compound; symmetry; theory; result
C5 Ge1 Si2; Cm; MACE-MPA-0 (machine-learned potential); conventional cell volume (16 atoms) 155.1 Å³
Ni6 Sn1 V1; P4/mmm; DFT-PBEsol; "unit cell volume 92.82 Å³; number of atoms in the cell 8"
BAs; Fmm2; GFN1-xTB (tight binding); unit cell volume (Z = 4) 140.8 Å³
Cu3 La2 Ru1; R-3m; DFT-PBEsol; "cell volume (hexagonal axes, Z = 3) 312.9 Å³; volume per atom 17.39 Å³"
Mo2 Pt2 Se1 Te7; Pm; rVV10; "unit-cell volume 321.2 Å³; number of formula units Z 1"
Cd2 S1 Se1; P3m1; DFT-r2SCAN; "unit cell volume 108.6 Å³; number of formula units Z 1"
Cd1 Cu1 O4 V1; Cmcm; DFT-r2SCAN; unit cell volume (28 atoms) 349.4 Å³
Ag2 C1 Ti2; R-3m; DFT-r2SCAN; "volume of the conventional unit cell (hexagonal axes) 222.6 Å³; number of atoms in the cell 15"
Au1 Ga1 Pt2; P4/mmm; DFT-r2SCAN; "volume of the unit cell 62.04 Å³; number of formula units Z 1"
C4H8F2O6Pb2S2; C2/c; r2SCAN+rVV10; "cell volume V (Z = 4) 1048 Å³; volume per atom 10.92 Å³"
Ca1 F2 H1 Na1; R-3m; DFT-r2SCAN; cell volume V (hexagonal axes, Z = 6) 436.8 Å³
Cu4 Hf1 Si4 Ti2; Imm2; DFT-PBEsol; "unit-cell volume (Z = 2) 301.3 Å³; volume per atom 13.70 Å³"
Bi1 O12 Y6; R-3; r2SCAN+SOC; unit cell volume (hexagonal axes, 57 atoms) 794.2 Å³
h-scandium nitride; -; PET-MAD-S 1.6+D3(BJ) (machine-learned potential); volume of the conventional unit cell (Z = 2) 52.64 Å³
Br2 Cl2 In2 Sn1; C2/m; r2SCAN+rVV10; "unit-cell volume (Z = 2) 443.5 Å³; volume per atom 31.68 Å³"
Au1 O2 Pd1; R-3m; DFT-HSE06; "unit cell volume (hexagonal axes) 171.8 Å³; number of atoms in the cell 12"
C6 Mo1 Ta1 W4; P3m1; DFT-PBEsol; "unit cell volume (Z = 1) 150.8 Å³; volume per atom 12.56 Å³"
Pb5SnTe6; P-3m1; PET-MAD-S 1.6 (machine-learned potential); "unit cell volume 416.8 Å³; number of formula units Z 1"
body-centered cubic tantalum; -; optB88-vdW; cell volume V (2 atoms) 36.29 Å³
Hf4 Sn3; P6/mmm; PET-OMat-S (machine-learned potential); "unit cell volume 156.4 Å³; number of formula units Z 1"
Ge3 Hf3 Zr2; P63/mcm; DFT-r2SCAN; unit cell volume (16 atoms) 308.2 Å³
Cd1 Mg1 O6 Zn4; P2/m; DFT-r2SCAN; "conventional cell volume 123.7 Å³; number of formula units Z 1; volume per atom 10.30 Å³"
Nb1 Se4 W1; Cm; GFN1-xTB (tight binding); "unit cell volume 217.5 Å³; number of atoms in the cell 12; volume per atom 18.13 Å³"
Ag1 As2 Ca1; Pnma; DFT-r2SCAN; unit cell volume (Z = 4) 350.7 Å³
Cd3 S4 Se2 Zn3; P3m1; Stillinger-Weber (force field); cell volume (12 atoms) 278.0 Å³
Ag5 Cu4 Ge2 Sb1; P3m1; DFT-PBEsol; "unit cell volume 193.2 Å³; number of atoms in the cell 12"
Zr3PtSe8; P-3m1; rVV10; cell volume (Z = 1) 300.5 Å³
Mo1 Nb2 Pd1; P4/mmm; rev-vdW-DF2; "unit-cell volume 66.81 Å³; number of formula units Z 1; volume per atom 16.70 Å³"
Al5 Ni4 S1; I4/mmm; DFT-r2SCAN; "conventional cell volume 549.2 Å³; number of atoms in the cell 40"
Rb8In27Sb19; R3m; r2SCAN+rVV10; conventional cell volume (hexagonal axes, Z = 3) 5450 Å³
Co1 Rh5; P2/m; DFT-r2SCAN; "volume of the conventional unit cell 80.22 Å³; number of atoms in the cell 6"
O3 Re1 Zn1; R32; DFT-r2SCAN; unit cell volume (hexagonal axes, Z = 6) 321.6 Å³